First-principles data

Sc2TiZnO (P4/mmm); r²SCAN; imaginary part of the interband dielectric function at 0.5 eV 35; imaginary part of the interband dielectric function at 0.75 eV 27; imaginary part of the interband dielectric function at 1 eV 24; imaginary part of the interband dielectric function at 1.25 eV 24; imaginary part of the interband dielectric function at 1.5 eV 21; imaginary part of the interband dielectric function at 2 eV 23
hexagonal CaInGa (P-6m2, hexagonal); r²SCAN; imaginary part of the interband dielectric function at 3 eV 17; imaginary part of the interband dielectric function at 5 eV 4.1